First-principles data

r²SCAN gives sodium bismuth fluoride (Na5BiF8) (C2/m, #12) a lowest optical phonon at the zone centre (negative if imaginary) of 29.32 cm⁻¹, a mean electronic relative permittivity of 1.983 and a long-wavelength refractive index (mean over directions) of 1.408.

GGA-PBEsol predicts that ordered Sr0.5Ca0.5Cu2O3 (P2_1/m, #11) has a lowest optical phonon at the zone centre (negative if imaginary) of 65.60 cm⁻¹.

GGA-PBEsol predicts that Ga2AlAsSb2 (P3m1, #156) has a lowest optical phonon at the zone centre (negative if imaginary) of 42.53 cm⁻¹.

r²SCAN predicts that gold aluminum sulfide (AuAlS2) (P2/c, #13) (+2.25% uniaxial deformation along [001], cell otherwise fixed) has a lowest optical phonon at the zone centre (negative if imaginary) of 47.20 cm⁻¹.

GGA-PBEsol gives ZrZnAg intermetallic (P4/nmm, #129) a lowest optical phonon at the zone centre (negative if imaginary) of 75.65 cm⁻¹, a resistivity from phonons at 300 K (in the basal plane) of 29.66 μΩ cm, a resistivity from phonons at 300 K (along c) of 35.94 μΩ cm, an electron-phonon coupling constant λ of 0.605 and an electrons' mean free path at 300 K of 4.163 nm.

GGA-PBEsol predicts that AcBr2I (Cmcm, #63) (+2% [010] uniaxial strain) has a lowest optical phonon at the zone centre (negative if imaginary) of 40.40 cm⁻¹, a mean electronic relative permittivity of 4.874 and a long-wavelength refractive index (mean over directions) of 2.208.

rev-vdW-DF2 predicts that niobium ruthenium silicide (NbRuSi) (P-6m2, #187) (same cell size and shape as NbRuGe) has a lowest optical phonon at the zone centre (negative if imaginary) of 121.4 cm⁻¹.

HSE gives CoNi2CuAl4 intermetallic (Pmmm, #47) a lowest optical phonon at the zone centre (negative if imaginary) of 110.3 cm⁻¹.

GGA-PBEsol gives HfZrMoGa (P4mm) a lowest optical phonon at the zone centre (negative if imaginary) of 107.4 cm⁻¹, a resistivity from phonons at 300 K (in the basal plane) of 21.66 μΩ cm, a resistivity from phonons at 300 K (along c) of 41.65 μΩ cm, an electron-phonon coupling constant λ of 0.428 and an electrons' mean free path at 300 K of 5.739 nm.

HSE predicts that MoN2 (Fd-3m) has a lowest optical phonon at the zone centre (negative if imaginary) of 66.40 cm⁻¹.

SevenNet-l3i5 (machine-learned potential) gives AgCu2SbS4 (I-42m, #121) a lowest optical phonon at the zone centre (negative if imaginary) of 38.48 cm⁻¹.

HSE03 gives TaWCu2 intermetallic (Pm, #6) a lowest optical phonon at the zone centre (negative if imaginary) of 68.90 cm⁻¹.

PET-OMAD-S (machine-learned potential) gives calcium magnesium rhodium nitride (CaMgRh2N2) (P4/mmm, #123) a lowest optical phonon at the zone centre (negative if imaginary) of -35.85 cm⁻¹.

HSE gives V2MoAu intermetallic (P4/mmm, #123) a lowest optical phonon at the zone centre (negative if imaginary) of 118.8 cm⁻¹.

HSEsol gives YScCu2Ga2 intermetallic (P-3m1, #164) (P = 3 GPa) a lowest optical phonon at the zone centre (negative if imaginary) of 96.20 cm⁻¹.

GGA-PBEsol gives aluminum hafnium nitride (AlHf4N4) (I4/m, #87) a lowest optical phonon at the zone centre (negative if imaginary) of 126.8 cm⁻¹.

GGA-PBEsol predicts that ZnScGaSe3Te (P1, #1) has a lowest optical phonon at the zone centre (negative if imaginary) of 51.09 cm⁻¹, a mean electronic relative permittivity of 7.825 and a long-wavelength refractive index (mean over directions) of 2.797.

GGA-PBEsol gives Pb2MgSnTe4 (R3m) (+2% biaxial strain in the (11-20) plane, other dimensions held) a lowest optical phonon at the zone centre (negative if imaginary) of 32.72 cm⁻¹.

SevenNet-0 (machine-learned potential) gives barium scandium oxide (Ba2ScO4) (I4/mmm, #139) a lowest optical phonon at the zone centre (negative if imaginary) of 76.76 cm⁻¹.

r²SCAN gives ordered Ga0.25Al0.75N (P3m1, #156) a lowest optical phonon at the zone centre (negative if imaginary) of 139.1 cm⁻¹, a mean lattice thermal conductivity at 300 K of 161.9 W/(m K), a lattice thermal conductivity across the c axis at 300 K of 199.5 W/(m K), a lattice thermal conductivity along the c axis at 300 K of 86.80 W/(m K) and a mean lattice thermal conductivity at 300 K with a single isotope of each element of 168.4 W/(m K).

GGA-PBEsol gives Ga5Al2NAs6 (R3m, #160) a lowest optical phonon at the zone centre (negative if imaginary) of 32.50 cm⁻¹.

GGA-PBEsol gives Rh3Sn (I4/mmm) (-3% biaxial strain in the (100) plane) a lowest optical phonon at the zone centre (negative if imaginary) of 142.5 cm⁻¹.

GGA-PBEsol gives K3Sc3Se2STe3 (Cm, #8) (+1.6% uniaxial deformation along [100], cell otherwise fixed) a lowest optical phonon at the zone centre (negative if imaginary) of 79.40 cm⁻¹.

GGA-PBEsol gives ordered ZnYCuAs1.5P0.5 (Cm, #8) a lowest optical phonon at the zone centre (negative if imaginary) of 65.47 cm⁻¹.

SG4 predicts that PtPbAsO6 (P312) has a lowest optical phonon at the zone centre (negative if imaginary) of 92.99 cm⁻¹.

GGA-PBEsol gives SrH4O2Br2 (C2/m, #12) a lowest optical phonon at the zone centre (negative if imaginary) of 26.32 cm⁻¹, a mean electronic relative permittivity of 2.410 and a long-wavelength refractive index (mean over directions) of 1.552.

LDA+SOC predicts that MgGeSb2 (I-42d) (at 1.5 GPa) has a lowest optical phonon at the zone centre (negative if imaginary) of 30.76 cm⁻¹.

GGA-PBEsol gives silver cadmium bismuth oxide (Ag3Cd2BiO6) (C2/m, #12) ((010) plane strained biaxially by -1%) a lowest optical phonon at the zone centre (negative if imaginary) of 31.02 cm⁻¹.

GGA-PBEsol predicts that ordered ZnS0.75Se0.25 (P-4m2, #115) has a lowest optical phonon at the zone centre (negative if imaginary) of 65.49 cm⁻¹.

MACE-MPA-0 (machine-learned potential) predicts that indium lutetium scandium oxide (In6LuScO2) (Fm-3m, #225) has a lowest optical phonon at the zone centre (negative if imaginary) of -232.1 cm⁻¹.

GGA-PBEsol gives Sr2CN2F2 (P-3m1, #164) a lowest optical phonon at the zone centre (negative if imaginary) of 70.45 cm⁻¹, a mean electronic relative permittivity of 2.707, a long-wavelength refractive index (mean over directions) of 1.645 and a birefringence (extraordinary less ordinary index) of 0.198.

GGA-PBEsol predicts that In2PBi (I-42d, #122) has a lowest optical phonon at the zone centre (negative if imaginary) of 31.70 cm⁻¹, a mean lattice thermal conductivity at 300 K of 4.359 W/(m K), a lattice thermal conductivity across the c axis at 300 K of 4.630 W/(m K), a lattice thermal conductivity along the c axis at 300 K of 3.817 W/(m K) and a mean lattice thermal conductivity at 300 K with a single isotope of each element of 4.361 W/(m K).